First-principles data

| Crystal | Space group | Theory | Result |
|---|---|---|---|
| Cd2MnNb2O8 | C2/c | PBE+U | unit cell volume 683.3 Å³; number of atoms in the cell 52; volume per atom 13.14 Å³ |
| Sn8GePb7 | P-4 | DFT (r2SCAN) | conventional cell volume 597.7 Å³; number of formula units Z 1 |
| BiRuSbO6 | P-31c | DFT (r2SCAN) | conventional cell volume (18 atoms) 238.3 Å³ |
| Hf2TaC3 | P-3m1 | DFT (LDA) | volume of the conventional unit cell 69.22 Å³; number of atoms in the cell 6 |
| Ga3SbAs2 | I-4m2 | DFT (PBEsol) | volume of the unit cell (12 atoms) 294.7 Å³ |
| Ge3Si3N8 | P31c | DFT (r2SCAN) | volume of the unit cell 317.2 Å³; number of atoms in the cell 28 |
| Cd2Hg2S3Se | P3m1 | DFT (PBEsol) | unit cell volume 208.1 Å³; number of formula units Z 1 |
| Fe4Co3Ni | Pmm2 | DFT (PBEsol) | cell volume V (Z = 1) 86.46 Å³ |